{"compound": "GaAl₂BN₄", "space_group": "I-42m", "system": "biaxial ε∥ = +0.8%, (100) plane", "method": "revTPSS", "hole conductivity effective mass (directional harmonic mean) [m0]": 0.561, "strain energy per atom [meV atom⁻¹]": 1.207, "mean in-plane normal stress in the tension-positive convention [GPa]": 2.746}
{"compound": "Ba2ZnN2", "space_group": "I4/mmm", "method": "DFT-PBEsol", "remark": "doubtful", "hole conductivity effective mass (directional harmonic mean) [m0]": 0.919}
{"compound": "beta-cristobalite silicon(IV) oxide", "space_group": "I-42d", "measured": "SiO2 (amorphous, fused quartz): shear modulus 31 GPa (293 K); SiO2 (amorphous, fused silica): Young's modulus 76 GPa (298 K)", "method": "DFT-PBEsol", "hole conductivity effective mass (directional harmonic mean) [m0]": 3.149, "Voigt–Reuss–Hill shear modulus [GPa]": 28.21, "isotropic Young's modulus in the Voigt–Reuss–Hill (VRH) scheme [GPa]": 59.06, "C11 [GPa]": 82.02, "C12 [GPa]": -41.69}
{"compound": "lanthanum scandium oxide", "space_group": "C2/m", "system": "biaxial ε∥ = -1.5%, (100) plane", "method": "DFT-r2SCAN", "hole conductivity effective mass (directional harmonic mean) [m0]": 1.669, "strain energy per atom [meV atom⁻¹]": 5.018, "mean in-plane normal stress in the tension-positive convention [GPa]": -3.167}
{"compound": "MgCd3Te4", "space_group": "P-43m", "method": "DFT-PBEsol", "hole conductivity effective mass (directional harmonic mean) [m0]": 0.211, "Voigt–Reuss–Hill shear modulus [GPa]": 13.17, "isotropic Young's modulus in the Voigt–Reuss–Hill (VRH) scheme [GPa]": 35.60, "maximum phonon frequency at Γ (simulation cell) [cm⁻¹]": 245.8, "excess enthalpy over a mechanical mixture of F-43m CdTe and F-43m MgTe [meV atom⁻¹]": 2.173, "polycrystalline Poisson's ratio ν (Hill average)": 0.352}
{"compound": "CdZn2S3", "space_group": "I-4m2", "method": "revPBE", "hole conductivity effective mass (directional harmonic mean) [m0]": 0.368}
{"compound": "ordered Al₀.₅Ga₀.₅P", "space_group": "R3m", "method": "DFT (LDA)", "hole conductivity effective mass (directional harmonic mean) [m0]": 0.258}
{"compound": "GaAlSb2", "space_group": "P-4m2", "method": "PBEsol+D3(BJ)", "hole conductivity effective mass (directional harmonic mean) [m0]": 0.113}
{"compound": "rock-salt RbF", "space_group": "Fm-3m", "system": "at 2 GPa", "method": "rSCAN", "remark": "doubtful", "hole conductivity effective mass (directional harmonic mean) [m0]": 2.499}
{"compound": "cubic BAs", "space_group": "F-43m", "system": "+3% biaxial strain in the (001) plane", "method": "DFT-PBEsol", "hole conductivity effective mass (directional harmonic mean) [m0]": 0.211, "strain energy per atom [meV atom⁻¹]": 21.67, "mean in-plane normal stress in the tension-positive convention [GPa]": 8.395}
{"compound": "ordered Sc₀.₇₅Al₀.₂₅N", "space_group": "Imm2", "method": "DFT-PBEsol", "hole conductivity effective mass (directional harmonic mean) [m0]": 0.380, "Voigt–Reuss–Hill shear modulus [GPa]": 74.40, "isotropic Young's modulus in the Voigt–Reuss–Hill (VRH) scheme [GPa]": 195.5, "maximum phonon frequency at Γ (simulation cell) [cm⁻¹]": 691.1, "polycrystalline Poisson's ratio ν (Hill average)": 0.314, "polycrystalline longitudinal sound velocity [km s⁻¹]": 8.649}
{"compound": "HfSi7C8", "space_group": "P3m1", "method": "DFT (LDA)", "hole conductivity effective mass (directional harmonic mean) [m0]": 0.880}
{"compound": "rocksalt sodium hydride", "method": "DFT-PBEsol", "hole conductivity effective mass (directional harmonic mean) [m0]": 1.409, "Voigt–Reuss–Hill shear modulus [GPa]": 20.41, "isotropic Young's modulus in the Voigt–Reuss–Hill (VRH) scheme [GPa]": 47.75, "C11 [GPa]": 47.54, "C12 [GPa]": 12.41, "C44 [GPa]": 22.56}
{"compound": "YAlN2", "space_group": "P3m1", "system": "-1% biaxial strain in the (0001) plane", "method": "rSCAN", "hole conductivity effective mass (directional harmonic mean) [m0]": 1.506}
{"compound": "In5AlAs2P4", "space_group": "Pmm2", "method": "DFT-r2SCAN", "hole conductivity effective mass (directional harmonic mean) [m0]": 0.187, "excess enthalpy over a mechanical mixture of Pmm2 In₅AlP₆ and Pmm2 In₅AlAs₆ [meV atom⁻¹]": 1.725}
{"compound": "Y₃Sc₂AlN₆", "space_group": "P3m1", "system": "+2.4% strain along the [11-20] axis, no transverse cell relaxation", "method": "DFT-PBE", "remark": "doubtful: the gap is so narrow that the bands may be inverted", "hole conductivity effective mass (directional harmonic mean) [m0]": 0.396}
{"compound": "tetragonal lead titanium oxide", "space_group": "P4mm", "system": "under 15 GPa", "method": "GLLB-SC", "hole conductivity effective mass (directional harmonic mean) [m0]": 0.508}
{"compound": "rocksalt strontium monosulfide", "space_group": "Fm-3m", "method": "DFT (LDA)", "hole conductivity effective mass (directional harmonic mean) [m0]": 0.486}
{"compound": "Zn2GaAl3O8", "space_group": "Cm", "system": "+0.8% biaxial strain in the (100) plane", "method": "DFT-PBEsol", "remark": "doubtful", "hole conductivity effective mass (directional harmonic mean) [m0]": 1.481}
{"compound": "Zn2SnGeN4", "space_group": "Pc", "system": "-1% biaxial strain in the (010) plane", "method": "PBE+D3", "hole conductivity effective mass (directional harmonic mean) [m0]": 0.323}
{"compound": "zinc-blende ZnS", "space_group": "F-43m", "system": "-3% uniaxial strain along [001]", "measured": "unstrained ZnS (zincblende, F-43m): hole mass 0.59 m_e (300 K)", "method": "TASK", "hole conductivity effective mass (directional harmonic mean) [m0]": 0.474}
{"compound": "Ge₄SSe₂Te", "space_group": "Pm", "system": "[010] axis strained uniaxially by -1%", "method": "DFT (LDA)", "hole conductivity effective mass (directional harmonic mean) [m0]": 0.579}
{"compound": "Sc₂In₂GaN₅", "space_group": "R3m", "method": "DFT (LDA)", "remark": "doubtful", "hole conductivity effective mass (directional harmonic mean) [m0]": 0.445}
{"compound": "MgO", "space_group": "Fm-3m", "system": "+1.6% uniaxial strain along [001]", "method": "LAK", "hole conductivity effective mass (directional harmonic mean) [m0]": 0.914, "strain energy per atom [meV atom⁻¹]": 1.729, "applied uniaxial stress (σ > 0 for tension) [GPa]": 3.879}